{"compound": "InAsO3", "space_group": "Pnma", "method": "r²SCAN", "nearest neighbours (As–O) [Å]": 1.80, "nearest neighbours (In–O) [Å]": 2.16}
{"compound": "Ti5Mn3Y3Ca5O24", "space_group": "P1", "method": "HSE06", "theoretical band gap [eV]": 2.69}
{"compound": "VLiN2", "space_group": "Pna2_1", "method": "r²SCAN", "distance to the next valence band [eV]": 0.00}
{"compound": "Ga2Sr5N4", "space_group": "Cmce", "system": "300 K", "method": "r²SCAN", "lattice thermal conductivity [W/(m K)]": 2.6, "isotopically pure lattice thermal conductivity [W/(m K)]": 2.6, "lattice thermal conductivity in 100 nm grains [W/(m K)]": 1.8, "lattice thermal diffusivity [mm²/s]": 1.5, "isochoric heat capacity [MJ/(m³ K)]": 1.75, "heat capacity weighted anharmonic linewidth percent of frequency": 2.1}